r²SCAN predicts that AgAsO2 (space group P21) has a bulk modulus B0 of 50 GPa.
r²SCAN predicts that Mn3C2 (space group R-3c) has a bulk modulus B0 of 241 GPa.